Simulation summary

Compound & Symmetry & System & Method & Remark & Result \\
\hline
CaCdPb & P-62m & positive charge carriers (holes) & r2SCAN + SOC & The undoped crystal's own electrons and holes change the coefficient by 10 μV/K or more up to 10²⁰ per cm³ at 300 K, up to 10²¹ at 600 K and up to 10²¹ at 900 K, and the second set's often at heavier doping and lower temperature too. Those values, of which some even have their sign reversed, hang on the overlap, and on giving electrons and holes the same relaxation time. r2SCAN can close a real gap. HSE06 gives these bands no gap & Seebeck coefficient at 600 K (doping 1e+18 per cm³) -49 μV/K; Seebeck coefficient at 600 K (doping 1e+19 per cm³) -49 μV/K; Seebeck coefficient at 600 K (doping 1e+20 per cm³) -51 μV/K; Seebeck coefficient at 600 K (doping 1e+21 per cm³) -14 μV/K \\
AgI & F-43m & n-type conduction & HSE06 + SOC & - & Seebeck coefficient at 600 K (doping 1e+18 per cm³) -386 μV/K; Seebeck coefficient at 600 K (doping 1e+19 per cm³) -198 μV/K; Seebeck coefficient at 600 K (doping 1e+20 per cm³) -64 μV/K \\
BeGeAsP & Cc & n-type conduction & HSE06 + SOC & - & Seebeck coefficient at 600 K (doping 1e+18 per cm³) -536 μV/K; Seebeck coefficient at 600 K (doping 1e+19 per cm³) -341 μV/K; Seebeck coefficient at 600 K (doping 1e+20 per cm³) -170 μV/K; Seebeck coefficient at 600 K (doping 1e+21 per cm³) -74 μV/K \\
kesterite Cu2MgSnSe4 & - & positive charge carriers (holes) & HSE06 + SOC & - & Seebeck coefficient at 600 K (doping 1e+18 per cm³) 642 μV/K; Seebeck coefficient at 600 K (doping 1e+19 per cm³) 445 μV/K; Seebeck coefficient at 600 K (doping 1e+20 per cm³) 259 μV/K; Seebeck coefficient at 600 K (doping 1e+21 per cm³) 118 μV/K \\
SnO & Pca21 & n-type conduction & r2SCAN + SOC & - & Seebeck coefficient at 600 K (doping 1e+18 per cm³) -619 μV/K; Seebeck coefficient at 600 K (doping 1e+19 per cm³) -422 μV/K; Seebeck coefficient at 600 K (doping 1e+20 per cm³) -237 μV/K; Seebeck coefficient at 600 K (doping 1e+21 per cm³) -100 μV/K \\
hexagonal CaAl2O4 & - & n-type conduction & r2SCAN + SOC & - & Seebeck coefficient at 600 K (doping 1e+18 per cm³) -480 μV/K; Seebeck coefficient at 600 K (doping 1e+19 per cm³) -285 μV/K; Seebeck coefficient at 600 K (doping 1e+20 per cm³) -114 μV/K \\
CdIn2SiAs4 & I-42m & n-type conduction & HSE06 + SOC & - & Seebeck coefficient at 600 K (doping 1e+18 per cm³) -240 μV/K; Seebeck coefficient at 600 K (doping 1e+19 per cm³) -92 μV/K \\
Cu2HgGeTeSe3 & Cm & n-type conduction & HSE06 + SOC & - & Seebeck coefficient at 600 K (doping 1e+18 per cm³) -294 μV/K; Seebeck coefficient at 600 K (doping 1e+19 per cm³) -168 μV/K; Seebeck coefficient at 600 K (doping 1e+20 per cm³) -74 μV/K \\
Ba3MgGe2 & Ibam & positive charge carriers (holes) & r2SCAN + SOC & The undoped crystal's own electrons and holes change the coefficient by 10 μV/K or more up to 10¹⁹ per cm³ at 600 K and up to 10²⁰ at 900 K, and the second set's often at heavier doping and lower temperature too. Those values, of which some even have their sign reversed, hang on the gap, and on giving electrons and holes the same relaxation time. r2SCAN usually makes a gap too narrow. HSE06 gives these bands a gap of 0.46 eV & Seebeck coefficient at 600 K (doping 1e+18 per cm³) -71 μV/K; Seebeck coefficient at 600 K (doping 1e+19 per cm³) 257 μV/K; Seebeck coefficient at 600 K (doping 1e+20 per cm³) 286 μV/K; Seebeck coefficient at 600 K (doping 1e+21 per cm³) 112 μV/K \\
ZnBeTe2 & P-4m2 & n-type conduction & HSE06 + SOC & - & Seebeck coefficient at 600 K (doping 1e+18 per cm³) -478 μV/K; Seebeck coefficient at 600 K (doping 1e+19 per cm³) -290 μV/K; Seebeck coefficient at 600 K (doping 1e+20 per cm³) -166 μV/K; Seebeck coefficient at 600 K (doping 1e+21 per cm³) -91 μV/K \\
Lu2Hf2O7 & C2/m & n-type conduction & HSE06 + SOC & - & Seebeck coefficient at 600 K (doping 1e+18 per cm³) -484 μV/K; Seebeck coefficient at 600 K (doping 1e+19 per cm³) -288 μV/K; Seebeck coefficient at 600 K (doping 1e+20 per cm³) -117 μV/K \\
orthorhombic antiperovskite Sr3SiO & - & n-type conduction & HSE06 + SOC & - & Seebeck coefficient at 600 K (doping 1e+18 per cm³) -476 μV/K; Seebeck coefficient at 600 K (doping 1e+19 per cm³) -287 μV/K; Seebeck coefficient at 600 K (doping 1e+20 per cm³) -129 μV/K \\